Calculated properties

Compound & Method & Remark & Result \\
\hline
glassy W$_{50}$B$_{40}$N$_{10}$ & DFT (r2SCAN) & a learned potential made the glass; this method failed its lab check & combined electronic and vibrational thermal conductivity at 100 K 1.62 W/m-K; combined electronic and vibrational thermal conductivity at 150 K 2.30 W/m-K; combined electronic and vibrational thermal conductivity at 200 K 2.96 W/m-K; combined electronic and vibrational thermal conductivity at 250 K 3.60 W/m-K; combined electronic and vibrational thermal conductivity at 400 K 5.50 W/m-K; combined electronic and vibrational thermal conductivity at 500 K 6.80 W/m-K \\
amorphous Zr78P22 & DFT (r2SCAN) & a learned potential made the glass; this method failed its lab check & combined electronic and vibrational thermal conductivity at 600 K 8.57 W/m-K \\
melt-quenched amorphous Zr$_{62}$Nb$_{22}$Si$_{6}$P$_{10}$ (at.%) & DFT (r2SCAN) & a learned potential made the glass; this method failed its lab check & combined electronic and vibrational thermal conductivity at 600 K 9.71 W/m-K \\